Rh-Ga-Al compound Rh5Ga2Al (space group Pbam, No. 55) | DFT (r2SCAN) | cell volume V 217.9 Å³ | number of atoms in the cell 16 | volume per atom 13.62 Å³
LaNi2As2 (space group P4/nmm) | DFT (r2SCAN) | cell volume V (10 atoms) 170.3 Å³